We ran optB88-vdW on Ta2Mo3 (space group R-3m, No. 166) and found that its average DOS within approximately ±0.2 eV of the Fermi level is 0.511 states/eV per atom.

We ran r2SCAN on NbWCN (space group P3m1) and found that its average DOS within approximately ±0.2 eV of the Fermi level is 0.239 states/eV per atom, its avg. Fermi velocity v_F is 3.990 10⁵ m/s, its Drude ħω_p (rms average over x, y and z) is 3.751 eV, its ab-plane unscreened plasma frequency is 3.898 eV, its ω_p ∥ c is 3.436 eV and its orientationally averaged ρλ figure of merit is 21.44 10⁻¹⁶ Ω m².

When TiRuNiAl (space group P4mm, No. 99) is calculated with PBE, the average DOS within approximately ±0.2 eV of the Fermi level is 0.391 states/eV per atom and the avg. Fermi velocity v_F is 3.551 10⁵ m/s.

When 4H-Ag (initial space group P63/mmc) is calculated with PBE, the average DOS within approximately ±0.2 eV of the Fermi level is 0.278 states/eV per atom.

When CuGaO2 (space group Cmc21, No. 36) ((010) biaxial strain, ε = +1.5%) is calculated with rev-vdW-DF2 (remark: doubtful), the average DOS within approximately ±0.2 eV of the Fermi level is 0.178 states/eV per atom.

When α-Ti (space group P63/mmc) is calculated with PBEsol, the average DOS within approximately ±0.2 eV of the Fermi level is 1.090 states/eV per atom and the avg. Fermi velocity v_F is 2.725 10⁵ m/s.

We ran r2SCAN on AsTaTe4 (space group Cmmm, No. 65) (under an applied pressure of 0.5 GPa) and found that its average DOS within approximately ±0.2 eV of the Fermi level is 0.355 states/eV per atom.

When W2Al3 (space group I4/mmm, No. 139) is calculated with LAK, the average DOS within approximately ±0.2 eV of the Fermi level is 0.384 states/eV per atom.

When AgIn3 (space group P-6m2) is calculated with PBE+D3(BJ), the average DOS within approximately ±0.2 eV of the Fermi level is 0.388 states/eV per atom.

We ran PBEsol on Nb2MoN3 (space group P-6m2, No. 187) and found that its average DOS within approximately ±0.2 eV of the Fermi level is 0.374 states/eV per atom, its Drude ħω_p (rms average over x, y and z) is 3.990 eV, its ab-plane unscreened plasma frequency is 4.347 eV, its ω_p ∥ c is 3.156 eV, its orientationally averaged ρλ figure of merit is 12.30 10⁻¹⁶ Ω m² and its (ρλ)_ab is 10.90 10⁻¹⁶ Ω m².

We ran r2SCAN on PtCu3 (space group Pm-3m, No. 221) and found that its average DOS within approximately ±0.2 eV of the Fermi level is 0.397 states/eV per atom.

We ran PBEsol+D3(BJ) on AuAg2Sn (space group P-3m1) and found that its average DOS within approximately ±0.2 eV of the Fermi level is 0.286 states/eV per atom and its avg. Fermi velocity v_F is 11.53 10⁵ m/s.